Compound	Space group	Theory	Remark	Result
Mg2 V2 Zr1	I4/mmm	PET-OMAD-S (machine-learned potential)	not the ground state	unit-cell volume 177.1 Å³; number of atoms in the cell 10
As1 Fe1 Os1 Sb3	Pm	DFT (PBE)	-	volume of the unit cell (6 atoms) 122.2 Å³
Ba1 Pt1 S3	P6<sub>3</sub>/mmc	r2SCAN meta-GGA	-	volume of the unit cell 238.4 Å³; number of formula units Z 2; volume per atom 23.84 Å³
Rh1 Tc1	R-3m	DFT (PBEsol)	-	conventional cell volume (hexagonal axes) 82.26 Å³; number of formula units Z 3
Pt7 Ru2	P-31m	SevenNet-0 (machine-learned potential)	-	cell volume V (9 atoms) 138.6 Å³; volume per atom 15.40 Å³
S4 Ta1 V1	Cmmm	MACE-MPA-0 (machine-learned potential)	-	cell volume V 227.8 Å³; number of atoms in the cell 12; volume per atom 18.98 Å³
KVB2O6	Cmc21	r2SCAN meta-GGA	-	unit cell volume (Z = 4) 541.6 Å³
Na1 Nb1 O3	P4mm	WC	-	volume of the unit cell 61.71 Å³; number of formula units Z 1